DFT results

Ca10InNb5O24 in P1
functional: r2SCAN shifted to the HSE06 gap
refractive index n at 54° from [100] (λ = 589 nm): 2.06
589 nm refractive index along an indicatrix axis inclined at 24° to b: 2.08
refractive index at 30° from [001] at a wavelength of 589 nm: 2.09

LiPbCrCl6 in P-31c
functional: r2SCAN+U shifted to the HSE06 gap
ordinary index no at 589 nm (E ⊥ c): 2.05
refractive index nc at 589 nm: 2.08